DFT results

| Compound | Space group | Theory | Result |
|---|---|---|---|
| Cl6CuInRb2 | P-3m1 | r2SCAN+rVV10 | volume of the unit cell (10 atoms) 259.2 Å³; volume per atom 25.92 Å³ |
| Sr | Im-3m | DFT-r2SCAN | unit cell volume 111.3 Å³; number of atoms in the cell 2 |
| As2CdGe | P-4m2 | LAK | unit-cell volume 107.7 Å³; number of formula units Z 1; volume per atom 26.92 Å³ |
| GaN5O14 | C2 | r2SCAN+rVV10 | unit cell volume 486.0 Å³; number of formula units Z 2; volume per atom 12.15 Å³ |